Computed values

Compound & Space group & Case & Method & Result \\
\hline
Ge substituting for Al, Ga or In at the In$_{0.5}$Al$_{0.5}$As/In$_{0.5}$Ga$_{0.5}$As(001) interface & - & 0.72×10¹⁴ cm⁻² & DFT-r2SCAN & ΔE$_{seg}$ (In$_{0.5}$Ga$_{0.5}$As bulk → interface) 0.03 eV; ΔE$_{seg}$ (In$_{0.5}$Al$_{0.5}$As bulk → interface) -0.15 eV \\
RuHfInO$_{6}$ & #102 & - & DFT-r2SCAN & hole effective mass m$_{h}$* in the (001) plane 2.8 m0; hole effective mass along c 9.4 m0 \\